Simulation summary

hexagonal MgPdAg (space group P6₃/mmc) by DFT (r2SCAN) → unscreened plasma energy of free electrons 7.80 eV, least unscreened plasma energy over polarisations 7.55 eV, plasmonic quality −ε1/ε2 at 633 nm 3.0, sunlight absorbed by an opaque piece 20 %, daylight through a 10 nm film 55 %, width of hyperbolic range 0.00 eV
MgZrNi2Bi2 (space group I-42d), (001) surface, ending in MgZrBi2 over 2 Ni by DFT (r2SCAN) → work function 3.60 eV
yttrium gallium garnet (YGG) by rVV10 → bulk modulus 157 GPa; vs experimental value: bulk modulus 175 GPa (garnet, single crystal, from measured elastic constants, Brillouin scattering)
tetragonal Ti₂GaSb₃ (space group P-4m2) by DFT (r2SCAN) → lowest optical phonon at the zone centre (negative if imaginary) 87.29 cm⁻¹
CrB-type ThRu by DFT (r2SCAN) → shear modulus 32 GPa, Young's modulus 89 GPa
tetragonal SmNiB₄ (space group I4/mmm) by DFT (r2SCAN) → states at the Fermi level per eV per atom of its element (Sm 5d) 0.43, states at the Fermi level per eV per atom of its element (Ni 3d) 0.66, states at the Fermi level per eV per atom of its element (B 2p) 0.14
rhombohedral Zr₄MoC₅ (space group R-3m) by DFT (r2SCAN) (remark: metallic, and in good metals electrons carry most of the heat) → bulk over shear modulus 1.41, longitudinal sound speed 8.40 km/s, transverse sound speed 5.07 km/s, mean sound speed 5.61 km/s, Debye temperature 721 K, minimum lattice thermal conductivity 1.9 W/(m K)
cubic ordered In₀.₇₅Al₀.₂₅P (space group P-43m) by DFT (r2SCAN) (remark: signs depend on the cell's orientation) → ions' part of the Pockels coefficient (r41) 0.45 pm/V
triclinic C₁₂H₁₁BrN₂O (space group P-1) by r2SCAN+rVV10 → energy above hull 306 meV/atom, cohesive energy 4.92 eV/atom, density 1.70 g/cm³
ZnScInSe3 (space group Cmcm), (011) surface, ending in Zn over 2 Se, from the bulk band edges by hybrid DFT (HSE06) → surface ionization energy 4.97 eV
orthorhombic ordered Cs₀.₅Rb₀.₅PbF₃ (space group Amm2) by hybrid DFT (HSE06) → calculated band gap 4.61 eV
ScAgSnS4 (space group Imma) by r2SCAN+D3(BJ)-ATM → volume 22.0 Å³ per atom